Calculated properties

LAK gives beta-hafnium a unit cell volume (2 atoms) of 46.98 Å³.

HSE12 predicts that ZrPd$_6$In (P4/mmm) has a unit cell volume of 127.4 Å³ and a number of formula units Z of 1.

revPBE+D3 gives argyrodite Ag$_8$GeS$_6$ a unit cell volume of 1135 Å³ and a number of atoms in the cell of 60.

CHGNet 0.3.0 (machine-learned potential) predicts that ordered Hf$_{0.5}$Ti$_{0.5}$Si (P2$_1$/m) has a unit cell volume (8 atoms) of 129.1 Å³.

DFT-PBEsol gives MnPdNiIn (F-43m) a unit cell volume (16 atoms) of 232.9 Å³.

DFT-r2SCAN predicts that AlN (aluminum nitride) (F$\bar{4}$3m) has a unit cell volume (Z = 4) of 83.44 Å³.

DFT-HSE06 predicts that LiLuTe$_2$ (R$\bar{3}$m) has a unit cell volume (hexagonal axes, Z = 3) of 332.7 Å³.

RPBE gives rutile tin dioxide (P4$_2$/mnm) a unit cell volume (6 atoms) of 77.15 Å³.

DFT-PBEsol predicts that Hf2NbAl (Cmcm) has a unit cell volume (Z = 4) of 300.7 Å³.

rigid-ion Morse (force field) gives MgO (Pm-3m) a unit cell volume (Z = 1) of 17.96 Å³.

DFT-PBEsol predicts that CoPtNi$_2$Si$_5$ (P3m1) has a unit cell volume (Z = 1) of 119.3 Å³.

r2SCAN+rVV10 gives Re3B (Cmcm) a unit cell volume (16 atoms) of 195.8 Å³.

MACE-MPA-0 (machine-learned potential) predicts that Sc$_6$N (P$\bar{3}$1m) has a unit cell volume (7 atoms) of 147.7 Å³.

DFT-PBEsol gives Pb2TiSnO6 (Fm-3m) a unit cell volume (Z = 4) of 510.5 Å³.

DFT-r2SCAN gives NaGaBr3 (C2/m) a unit cell volume of 683.4 Å³ and a number of formula units Z of 4.

DFT-PBEsol predicts that VSi4C5 (I-4) has a unit cell volume of 212.8 Å³ and a number of formula units Z of 2.